the Bethe-Salpeter equation for an X-ray absorption spectrum (on r2SCAN's bands) predicts that tetragonal LiOH in No. 129 has a cross-section at the first peak of the O K edge by the Bethe-Salpeter equation of 1.556 Mb.